With r²SCAN, we obtain for intermetallic RuCo2CuAl4 [P4/mmm] a near-Fermi-level density of states (DOS, window half-width ≈ 0.4 eV) of 0.319 states/eV per atom.
With r²SCAN, we obtain for the thallium aluminum fluoride Tl3Al2F9 [R-3c] a cell volume per atom of 15 Å3/atom.
Calculations on YFeCuGe2 [I-4m2] with r²SCAN yield a d ln μ/d ln V of the magnetic moment μ of 0.91.
Calculations on ordered In0.75Ga0.25Bi [P-43m] with PBEsol yield a heat of formation of 0.1 eV atom⁻¹.
Calculations on TaNiS5 [Cmcm] (at 600 K) with r2SCAN+rVV10 yield a median speed of the phonons responsible for heat conduction along the easiest heat-flow direction of 2.5 km/s and a median phonon lifetime (heat-carrying modes, κ_max direction) of 5.2 ps.
With HSE12s, we obtain for ZnCd5SSe5 [R3] (+1% biaxial strain in the (0001) plane) a lowest optical-branch frequency at the BZ center (negative for an imaginary mode) of 41.37 1/cm.
With r2SCAN with HSE06 band edges, we obtain for a F dopant on an O site in monoclinic HfO2 (site 4e at 0.43 0.17 0.66) a number of singly occupied orbitals in the +1 charge state of 0.00, a number of singly occupied orbitals in the 0 charge state of 1 and a number of singly occupied orbitals in the -1 charge state of 0.00.
With r²SCAN, we obtain for the cadmium gallium selenide Cd3Ga2Se6 [R3] a mass density of 5.16 g/cm^3, an E_hull (compound itself excluded from the hull) of 46 meV per atom and a cohesion energy of 2.90 eV atom⁻¹.
Calculations on RaCuCmS3 [Cmcm] with r2SCAN+rVV10 yield a theoretical Eg^dir of 1.68 eV.
Calculations on the barium lead arsenide BaPb2As2 [R-3m] with r2SCAN+rVV10 yield an EFG Vzz (As) of -6.50 ×10²¹ V/m², a ηQ(As) of 0.00, a magnitude of the As quadrupole coupling constant of 48.9 MHz and a highest As NQR frequency of 24.4 MHz.
Calculations on Ba3Se2S [Immm] (at 300 K) with r2SCAN+rVV10 yield a lattice thermal conductivity (κl) along [100] of 5.4 W/m·K, a lattice thermal conductivity along [010] of 5.7 W/m·K and a lattice thermal conductivity κl in the c direction of 5.0 W/m·K.
Calculations on RaPb2S3 [Immm] with HSE06 yield a theoretical Eg^dir of 2.26 eV, a theoretical SOC-corrected band gap of 1.46 eV and a theoretical spin-orbit-corrected direct band-gap energy of 1.53 eV.
With r2SCAN+rVV10, we obtain for the barium manganese bismuth fluoride BaMnBiF [P4/nmm] an energy above the convex hull of 0.0 meV per atom, a cohesion energy of 4.26 eV atom⁻¹, a mass density of 6.96 g/cm^3 and a formation energy with SOC of -1.959 eV atom⁻¹.
With r²SCAN, we obtain for Ga2Ir2MnTi2Mg [P-4m2] a number of electrons in occupied 4s states per Ga atom of 1.2, a DOS-weighted average of E − EF over occupied Ga 4s states of -7.97 eV, a number of electrons in occupied 4p states per Ga atom of 2.9 and a DOS-weighted average of E − EF over occupied Ga 4p states of -3.85 eV.
With r2SCAN+rVV10, we obtain for 237Np Mössbauer spectroscopy of gallium neptunium fluoride Ga2NpF6 [P-3m1] a δ(Np) relative to NpAl2 of -2 mm/s.
With r2SCAN with HSE06 band edges, we obtain for a Nb3Mo gate on a-HfO2 (remark: a learned potential made the glass; doubtful) a p-type Schottky barrier height of 4.116 eV.
With r2SCAN+rVV10, we obtain for the thallium manganese protactinium telluride Tl3Mn2PaTe6 [C2/m] a number of electrons in occupied 5f states per Pa atom of 1.7, an occupied Pa 5f band center relative to the valence band maximum of -1.13 eV, a number of electrons in occupied 5s states per Te atom of 1.7, an occupied Te 5s band center relative to the valence band maximum of -10.81 eV, a number of electrons in occupied 5p states per Te atom of 4.5 and an occupied Te 5p band center relative to the valence band maximum of -2.33 eV.
Calculations on intermetallic Zr2Ni2Sn [Cmmm] with PBEsol yield a heat of formation of -0.6 eV atom⁻¹.
Calculations on Mn3RhPd12 [P4/mmm] with r²SCAN yield a plasma frequency of 5.25 eV, a root-mean-square Fermi velocity of 4.43 ×10⁵ m/s, an electrical resistivity times electron MFP of 10.5 ×10⁻¹⁶ Ω m², a lowest Drude plasma frequency of 4.78 eV, a plasma frequency along the direction where it is highest of 5.47 eV and a product of resistivity and electron mean free path along the most favourable axis of 9.16 ×10⁻¹⁶ Ω m².
With HSE06, we obtain for the (100) facet of intermetallic LaPtGa3 [I4mm] (4.3 Å film) a vacuum work function of 4.1 eV.
With r²SCAN, we obtain for the lanthanum scandium gallium oxide La2ScGaO6 [P21/c] a vibrational contribution to the free energy at 50 K of 58 meV per atom, a vibrational contribution to the free energy at 100 K of 57 meV per atom, a vibrational contribution to the free energy at 200 K of 46 meV per atom, a vibrational contribution to the free energy at 298 K of 28 meV per atom, a vibrational contribution to the free energy at 600 K of -65 meV per atom and a vibrational contribution to the free energy at 1000 K of -245 meV per atom.
Calculations on rhombohedral BS with r2SCAN+rVV10 yield an rms displacement of B along c at 298 K of 0.088 Å, an rms vibrational amplitude of boron in a direction perpendicular to c at 298 K of 0.069 Å, an rms displacement of S along c at 298 K of 0.086 Å and an rms vibrational amplitude of sulfur in a direction perpendicular to c at 298 K of 0.062 Å.
Calculations on the strontium iridium silicide Sr2Ir2Si [C2/c] with r²SCAN yield a near-Fermi-level density of states (DOS, window half-width ≈ 0.2 eV) of 0.325 states/eV per atom.
With r²SCAN, we obtain for the dilute limit of Se doping in vanadium carbide V2C [P-3m1] (remark: it replaces C) a solution energy referenced to the solute chemical potential at saturation of 4.23 eV and a solute relaxation volume of 12.1 Å³ per solute atom.
With r2SCAN+U, we obtain for the barium silver neptunium bromide BaAg2NpBr8 [P-1] a cell volume per atom of 35 Å3/atom.
Calculations on ScPd4Al3 [R-3m] with r²SCAN yield a 400–700 nm absorption cross section per volume of a sphere in water in the small-particle limit of 24 μm²/μm³ and a 700–1350 nm absorption cross section per volume of a sphere in water in the small-particle limit of 7.2 μm²/μm³.
Calculations on spinel Rh2CoO4 (at 300 K) with r2SCAN+U yield a phonon thermal conductivity of 67 W/m·K, a phonon thermal conductivity of the isotopically pure crystal of 67 W/m·K, a lattice thermal conductivity κL for 100 nm grains of 25 W/m·K, a phonon thermal diffusivity Dph of 24 mm²/s, a CV of 2.78 MJ/(m³ K) and a heat-capacity-weighted mean anharmonic linewidth relative to frequency (%) of 0.31.
With r²SCAN, we obtain for AcAgSe2O8 [P-1] an energy above the convex hull of 0.0 meV per atom, a cohesion energy of 4.28 eV atom⁻¹, a mass density of 5.90 g/cm^3 and a formation energy with SOC of -1.425 eV atom⁻¹.
With DD-RSH-CAM, we obtain for dolomite MgCaC2O6 (+1% uniaxial strain along [0001]) a theoretical VBM–CBM gap of 10.2 eV.
With PBEsol+DMFT at 600 K with a fixed double counting, paramagnetic, we obtain for Mn2SiN [P63/mmc] (double counting: fixed, bands: pbesol, kelvin: 600) a DMFT bandgap Eg in the PM phase of 0.0 eV, a largest screened local moment along one axis from paramagnetic DMFT of 2.42 μB and a largest unscreened (instantaneous) local moment along one axis within DMFT of 2.92 μB.
With r²SCAN, we obtain for the yttrium iron germanide Y2FeGe2 [C2/m] a d ln μ/d ln V of the magnetic moment μ of 0.74 and a modulus of hydrostatic compression of 87.7 GPa.
With r2SCAN0, we obtain for a neutral As vacancy defect (site 1 of 7) in indium gallium aluminum arsenide In4Ga2AlAs7 [Cm] (42-atom cell) (remark: doubtful) a theoretical energy gap between occupied and unoccupied states of 0.000 eV, a total spin magnetic moment of the cell of 0.500 μB and a highest spin magnetic moment among all atomic sites of 0.073 μB.